With EAM (force field), we obtain for AgPtCu4 (F-43m) a volume of the conventional unit cell of 310.1 Å³ and a number of formula units Z of 4.
Calculations on rubidium tetrabromopalladate (#139) with PET-OMAD-S (machine-learned potential) yield a unit cell volume of 512.0 Å³, a number of atoms in the cell of 14 and a volume per atom of 36.57 Å³.
With HSE06+D3(BJ), we obtain for Al₂Te₂S₃ (#12) a cell volume of 335.1 Å³ and a number of atoms in the cell of 14.
Calculations on CuOsCa₂O₆ (#225) with r2SCAN (remark: doubtful) yield a unit cell volume of 464.3 Å³ and a number of formula units Z of 4.
With PBEsol, we obtain for double perovskite La₂NiTiO₆ a unit-cell volume (Z = 2) of 236.6 Å³.
With rev-vdW-DF2, we obtain for Sn2SSeTe2 (P3m1) a unit-cell volume of 169.0 Å³, a number of atoms in the cell of 6 and a volume per atom of 28.16 Å³.
With r2SCAN, we obtain for ferruccite (sodium tetrafluoroborate) a volume of the unit cell of 276.7 Å³ and a number of formula units Z of 4.
Calculations on Ac2O(CN2)2 (C2/c) with r2SCAN yield a unit cell volume (Z = 4) of 549.0 Å³.
With PET-OMat-S (machine-learned potential), we obtain for AlBN₂ (#160) a unit cell volume (hexagonal axes, Z = 3) of 100.1 Å³.
Calculations on CrPb2 (P6222) with PBEsol yield a cell volume (9 atoms) of 220.9 Å³ and a volume per atom of 24.55 Å³.
With PET-OMat-S (machine-learned potential), we obtain for alpha-Pb3V2O8 (C2) a conventional cell volume (Z = 2) of 424.4 Å³.
Calculations on MnNbCo₄ (#216) with r2SCAN yield a unit-cell volume of 296.9 Å³ and a number of atoms in the cell of 24.
With r2SCAN, we obtain for Nb₂TcSe (#129) a volume of the unit cell (8 atoms) of 145.0 Å³ and a volume per atom of 18.12 Å³.
Calculations on Ba2Ga4Te3Se5 (Pm) with PBEsol yield a conventional cell volume of 425.1 Å³ and a number of formula units Z of 1.
Calculations on BaGa₂B₂O₇ (#63) with HSE06 yield a volume of the unit cell of 599.0 Å³, a number of atoms in the cell of 48 and a volume per atom of 12.48 Å³.
With r2SCAN, we obtain for Ag₂SiTe₂Se (#36) a volume of the conventional unit cell (24 atoms) of 682.1 Å³ and a volume per atom of 28.42 Å³.